With SOGGA, we obtain for La2FeRhO6 (space group R-3) a magnetization M of 0.5 μ_B/atom. Calculations on Fe4(C2O4)(PO4)2·2H2O (space group P21/c) with r2SCAN+U+rVV10 yield a magnetization M of 0.0 μ_B/atom. With r²SCAN, we obtain for LiSiB (space group P63mc) a magnetization M of 0.0 μ_B/atom. With r2SCAN+rVV10, we obtain for Nb2MoTe4 (space group P-1) (remark: the magnetic order is undecided) a magnetization M of 0.1 μ_B/atom. With r²SCAN, we obtain for Na2InNpS4 (space group P2/m) a magnetization M of 0.0 μ_B/atom. With r2SCAN+rVV10, we obtain for Pb7GeTe8 (space group Fm-3m) a magnetization M of 0.0 μ_B/atom. With r²SCAN, we obtain for ZrNbH4 (space group P4/mmm) a magnetization M of 0.0 μ_B/atom. Calculations on K2PuS3 (space group C2/m) with r2SCAN+rVV10 yield a magnetization M of 0.7 μ_B/atom. Calculations on La4SnP2 (space group I-42d) with r2SCAN+rVV10 yield a magnetization M of 0.0 μ_B/atom. Calculations on Tb2Ir2Sn (space group C2/c) with r²SCAN (remark: 4f moments left out) yield a magnetization M of 0.0 μ_B/atom. Calculations on Ti8C4N3 (space group C2/m) with r²SCAN yield a magnetization M of 0.0 μ_B/atom. With r²SCAN, we obtain for La3Sc2Ag3 (space group Immm) a magnetization M of 0.2 μ_B/atom. Calculations on ScSe3 (space group Cmcm) with r2SCAN+D4 yield a magnetization M of 0.0 μ_B/atom. With HSE06, we obtain for Ti5RhCo4 (space group P4/mmm) a magnetization M of 0.4 μ_B/atom. With r²SCAN, we obtain for CaLaY (space group I4mm) a magnetization M of 0.0 μ_B/atom. With HSE06, we obtain for FeAu3F7 (space group Cmmm) a magnetization M of 0.4 μ_B/atom.